Computed values

Q: What does PBEsol give for Ti3Ni13 (P-6m2)?
A: The average DOS within approximately ±0.4 eV of the Fermi level is 1.080 states/eV per atom, the spin polarisation in the vicinity of the Fermi level is -20.99 % and the maximum local spin moment is 0.590 Bohr magnetons.

Q: What does r2SCAN give for AgTaS3 (Cmcm) (absolute temperature 300 K)?
A: The lattice contribution to the thermal conductivity parallel to a is 5.5 W/m·K, the lattice thermal conductivity along [010] is 1.3 W/m·K and the c-axis phonon thermal conductivity kph is 6.2 W/m·K.

Task: estimate the r2SCAN+rVV10 with dielectric-dependent hybrid r2SCAN band edges result for the copper aluminum ditelluride (001) (I-42d)/magnesium germanium arsenide (001) (I-42d) heterojunction, fit 2 (remark: not checked against measurements).
Answer: valence band step from the substrate to the film 0.50 eV and conduction band step from the substrate to the film 1.05 eV

Task: estimate the r2SCAN with HSE06 band edges result for the silicon vacancy (V_{Si}) in Zn2Si2SbAs3 (C2) (in the growth environment that most promotes this defect) (remark: further charges may be stable).
Answer: defect formation energy ΔHD,q (q = -4, EF = EV) 6.36 eV

Task: estimate the r2SCAN result for BaPtCuZn (R3m).
Answer: Ba 5p orbital occupancy per atom 6.0, barium 5p band centre (filled states only, Fermi level at zero) -13.92 eV, Pt 5d orbital occupancy per atom 9.4, platinum 5d band centre (filled states only, Fermi level at zero) -3.11 eV, Cu 3d orbital occupancy per atom 9.8 and copper 3d band centre (filled states only, Fermi level at zero) -2.89 eV

Task: estimate the r2SCAN+U shifted to the HSE06 gap result for Ce2NCl2F (Ibam).
Answer: direct absorption onset at α = 1 μm⁻¹ 3.66 eV, theoretical absorption onset relative to the band gap 0.55 eV, direct absorption onset at α = 10 μm⁻¹ 5.35 eV, direct contribution to the absorption coefficient at 589 nm 0.00 per μm and photovoltaic efficiency limit of a 0.5 μm film from direct optical transitions 1.4 %

Q: What does r2SCAN-L give for RbScO2 (P4/nmm)?
A: The hole effective mass (harmonic mean over directions) is 1.993 m0.

Q: What does r2SCAN give for Y2Zr2O7 (P-1)?
A: The bulk elastic modulus is 173 GPa.

Task: estimate the r2SCAN with HSE06 band edges result for the antimony vacancy (V_{Sb}) in kyawthuite (BiSbO4) (C2/c).
Answer: 300 K emission peak width (FWHM) for capture of a CBM electron by the -2 charge state 0.60 eV

Q: What does PBEsol give for YPd2Al (R-3m)?
A: The lowest zone-center optical phonon frequency (negative if imaginary) is 126.9 cm⁻¹, the basal-plane resistivity due to electron-phonon scattering at 300 K is 9.779 uOhm cm, the c-axis electron-phonon resistivity at 300 K is 24.76 uOhm cm, the λep is 0.378 and the mean free path of electrons at 300 K is 8.388 nm.

Q: What does revPBE+D3 give for CaZn2 (Imma)?
A: The C33 is 76.8 GPa, the C44 is 24.0 GPa and the C66 is 19.9 GPa.

Q: What does r2SCAN give for Ag2MnSb2S6 (C2/m)?
A: The √⟨u_a²⟩ of Ag at 298 K is 0.145 Å, the √⟨u_b²⟩ of Ag at 298 K is 0.132 Å, the u_rms,∥c(Ag, 298 K) is 0.130 Å, the √⟨u_a²⟩ of Mn at 298 K is 0.103 Å, the √⟨u_b²⟩ of Mn at 298 K is 0.104 Å and the u_rms,∥c(Mn, 298 K) is 0.137 Å.

Task: estimate the r2SCAN result for Sr2CaTeO6 (Fm-3m).
Answer: me* (DOS) 0.43 m0, effective density of states for electrons at T = 300 K 7.2e+18 cm⁻³, energy of the next conduction band above the lowest one 1.37 eV, mh* 2.3 m0, hole density-of-states effective mass 6.6 m0 and valence-band effective DOS at 300 K 4.2e+20 cm⁻³

Q: What does r2SCAN+U give for CaCrP2O7 (P-1) (absolute temperature 600 K)?
A: The lattice thermal conductivity κL is 2.1 W/m·K, the lattice thermal conductivity κ_pure of isotopically pure material is 2.1 W/m·K, the phonon thermal conductivity for a grain size of 100 nm is 1.9 W/m·K, the thermal diffusivity due to phonons is 0.71 mm²/s, the isochoric volumetric heat capacity is 2.96 MJ/(m³ K) and the Cv-weighted anharmonic phonon linewidth as % of frequency is 4.5.

Q: What does r2SCAN with HSE06 band edges give for interstitial oxygen (O_{i}) in cubic pyrochlore Y2Ge2O7 (in the growth environment that most promotes this defect)?
A: The ΔHf (EF = E_VBM + Eg/2) is 3.73 eV.

Q: What does HSE06 give for the nitrogen–gallium complex (N_{O}–Ga_{Si}) in low quartz (SiO2)?
A: The binding energy of the complex (isolated defects minus complex) for Fermi energy at mid-gap is -0.01 eV, the binding energy of the complex (isolated defects minus complex) for Fermi energy at the conduction band edge is -1.56 eV and the binding energy of the complex (isolated defects minus complex) for neutral defects is 1.70 eV.